Computed values

Calculations on orthorhombic Ru₃Al₂B₂ (space group Cmmm) with r2SCAN with the coupling to phonons yield a γ (r2SCAN, with SOC correction if any) of 11.69 mJ/(mol K²).
With DFT-HSE06, we obtain for the (110) surface of Mg2Si3O8 (space group C2/m) (14.2 Å film) a theoretical energy band gap of 6.2 eV.
With DFT-r2SCAN, we obtain for tetragonal SrIrIn₅ (space group P4/mmm) an average partial charge on strontium by Bader partitioning of 1.23 e, an average partial charge on iridium by Bader partitioning of -1.36 e and an average partial charge on indium by Bader partitioning of 0.03 e.
Calculations on Ba2SiAsP (space group Pmmn) with r2SCAN+rVV10 yield a mean atoms-in-molecules (AIM) basin volume for Ba of 28.7 Å3, a mean atoms-in-molecules (AIM) basin volume for Si of 19.7 Å3, a mean atoms-in-molecules (AIM) basin volume for As of 39.8 Å3 and a mean atoms-in-molecules (AIM) basin volume for P of 31.2 Å3.
Calculations on PtSiSb (space group Pbca) with DFT-r2SCAN yield a conduction-band effective mass of 0.65 m₀.
Calculations on W in dilute solid solution in trigonal discandium carbide (Sc₂C) (space group P-3m1) with DFT-r2SCAN yield a Sc-site substitutional solution enthalpy of W of 0.72 eV, a solution energy of W on the Sc site at saturation of 0.74 eV, a misfit volume of substitutional tungsten on the scandium sublattice of -10.6 Å3 and a binding energy between a vacancy and substitutional tungsten on the scandium site of -0.78 eV.
With r2SCAN + spin-orbit coupling, we obtain for n-type carriers in monoclinic GeSi₂S₆ (space group C2/c) a largest ratio of power factor to scattering time at 300 K of 11 ×10¹⁰ W/(m K² s), a largest ratio of power factor to scattering time at 600 K of 23 ×10¹⁰ W/(m K² s) and a largest ratio of power factor to scattering time at 900 K of 29 ×10¹⁰ W/(m K² s).
Calculations on monoclinic Ca₄Hf₄O₁₁ (space group Pm) with DFT-r2SCAN yield a hole eff. mass (b direction) of 0.44 m₀, an effective mass of holes at 38° to the bc-plane normal of 0.68 m₀ and a hole mass 38° off the c-axis of 1.3 m₀.
Calculations on tetragonal RhIn₂ (space group P4/mmm) with vdW-DF-cx yield a DOS within ~0.4 eV of E_F of 0.505 states/eV per atom.
With r2SCAN and r2SCAN+rVV10, we obtain for Sr2ZnP2 (space group Cmc21) (remark: signs depend on the cell's orientation) an ionic contribution to the clamped EO tensor element r13 of 0.85 pm/V, an ionic contribution to the clamped EO tensor element r23 of 1.26 pm/V, an ionic contribution to the clamped EO tensor element r42 of -0.19 pm/V, an ionic contribution to the clamped EO tensor element r33 of -1.12 pm/V and an ionic contribution to the clamped EO tensor element r51 of 0.09 pm/V.
Calculations on orthorhombic PbZrO₃(001)/tetragonal BaTiO₃(100) with r2SCAN+rVV10 yield a work of interfacial separation of 2.49 J/m2, a shortest distance across the interface of 1.97 Å and an interface dipole (ID) of -0.67 eV.
Calculations on cubic Cr₄SnSe₈ (space group F-43m) with DFT-r2SCAN yield a dω_max/dP of 5.4 cm-1/GPa, a Grüneisen constant of the highest-frequency vibration of 0.95, a minimum Grüneisen coefficient of vibrational modes with wavenumbers of at least 50 cm-1 of 0.0 and a bulk modulus of 51 GPa.